Simulation summary

compound & symmetry & functional & vib. entropy (50 K) [J/(mol K)] & vib. entropy (100 K) [J/(mol K)] & vib. entropy (200 K) [J/(mol K)] & vib. entropy (298 K) [J/(mol K)] & vib. entropy (600 K) [J/(mol K)] & vib. entropy (1000 K) [J/(mol K)] & experiment \\
\hline
MgSi(BO3)2 & R-3 & r2SCAN meta-GGA & 1 & 10 & 50 & 96 & 217 & 329 & - \\
BaMgTe₂ & No. 62 & r2SCAN+rVV10 & 35.2 & 82.0 & 142.8 & 180.8 & 249.6 & 300.4 & - \\
Ba₃Ir(CN)₃ & No. 176 & r2SCAN meta-GGA & 45 & 112 & 210 & 281 & 426 & 543 & - \\
Ba₄Ru₃O₁₀ & No. 64 & r2SCAN meta-GGA & 42 & 131 & 294 & 422 & 688 & 898 & - \\
CdCl2 & R-3m & r2SCAN+rVV10 & 17.1 & 43.5 & 84.9 & 112.8 & 163.5 & 201.6 & standard entropy 115 J/(mol K) (298 K) \\
NdPS & No. 62 & r2SCAN meta-GGA & 7.2 & 25.8 & 61.5 & 87.3 & 136.8 & 174.6 & - \\
Li₃VO₄·6H₂O & No. 146 & r2SCAN meta-GGA & 21 & 78 & 203 & 315 & 585 & 835 & - \\
K₂IrF₆ & No. 164 & r2SCAN meta-GGA & 36.0 & 99.0 & 202.5 & 276.3 & 422.1 & 533.7 & - \\
Sr₃NiIrO₆ & No. 167 & r2SCAN+U & 19 & 74 & 183 & 268 & 441 & 578 & - \\
Sr2ScGaS5 & Cmc21 & r2SCAN meta-GGA & 25.2 & 86.4 & 196.2 & 275.4 & 424.8 & 538.2 & - \\
DyNiBi & No. 216 & r2SCAN meta-GGA & 15.3 & 46.5 & 91.5 & 120.0 & 171.3 & 209.4 & - \\
BaCu₂F₇ & No. 15 & r2SCAN meta-GGA & 21 & 74 & 178 & 259 & 421 & 545 & - \\
Bi₂ZnFeO₆ & No. 146 & r2SCAN+U & 24 & 72 & 170 & 247 & 406 & 530 & - \\
BiTaF₈ & No. 11 & r2SCAN+rVV10 & 40 & 101 & 206 & 284 & 442 & 565 & - \\
Al4SiC4 & P63mc & r2SCAN meta-GGA & 0.9 & 12.6 & 55.8 & 103.5 & 224.1 & 329.4 & - \\
CaGa₂P₂ & No. 194 & r2SCAN meta-GGA & 10.5 & 40.5 & 99.0 & 142.0 & 224.5 & 287.5 & - \\
ZnSn₂F₆ & No. 14 & r2SCAN meta-GGA & 46.8 & 108.9 & 211.5 & 286.2 & 433.8 & 545.4 & - \\
AgBSe₂ & No. 2 & r2SCAN+rVV10 & 29.2 & 63.6 & 111.6 & 144.4 & 208.0 & 257.2 & - \\
EuGa₂Si₂O₈ & No. 147 & r2SCAN meta-GGA & 23 & 74 & 169 & 250 & 429 & 582 & - \\
BaAg₂SiSeS₃ & No. 1 & r2SCAN meta-GGA & 59.2 & 130.4 & 232.8 & 303.2 & 435.2 & 536.0 & - \\
CaCuP₄O₁₂ & No. 15 & r2SCAN meta-GGA & 23 & 79 & 194 & 297 & 533 & 738 & - \\
BaYAgTe2Se & Cmcm & r2SCAN+rVV10 & 46.8 & 117.6 & 210.6 & 268.2 & 371.4 & 447.6 & - \\
SrZr(PO₄)₂ & No. 2 & r2SCAN meta-GGA & 16 & 56 & 140 & 212 & 374 & 514 & - \\
NaMg₂(SO₃)₂(OH)·H₂O & No. 2 & r2SCAN+rVV10 & 16 & 62 & 165 & 253 & 458 & 632 & - \\
ordered Cd₀.₂Zn₀.₈Te & No. 156 & r2SCAN+rVV10 & 15.6 & 36.6 & 66.2 & 85.2 & 119.4 & 144.8 & - \\
Pt₈In₂As & No. 123 & r2SCAN meta-GGA & 66 & 186 & 351 & 455 & 644 & 783 & - \\
Sc₃SnO & No. 127 & r2SCAN meta-GGA & 11.0 & 40.0 & 98.0 & 140.5 & 223.0 & 286.0 & - \\
ZrCuSiP & P4/nmm & r2SCAN meta-GGA & 4.8 & 24.8 & 68.4 & 102.0 & 167.6 & 217.6 & - \\
BiPtScO₆ & No. 102 & r2SCAN meta-GGA & 10.8 & 42.3 & 112.5 & 172.8 & 306.9 & 415.8 & - \\
Ba₂AlSbO₆ & No. 225 & r2SCAN meta-GGA & 10 & 45 & 128 & 200 & 354 & 476 & - \\
ZnAl₂S₄ & No. 82 & r2SCAN meta-GGA & 13.3 & 47.6 & 116.9 & 172.2 & 283.5 & 371.0 & - \\
AgCr₂S₄ & No. 227 & r2SCAN meta-GGA & 17.5 & 56.7 & 136.5 & 196.0 & 311.5 & 399.0 & - \\